Calculated properties

With DFT-r2SCAN, we obtain for PaRu₂Y₂ (space group Immm) a formation energy ΔEcp relative to the most competing phases of -94 meV per atom and a N(EF) of 1.01 per eV per atom.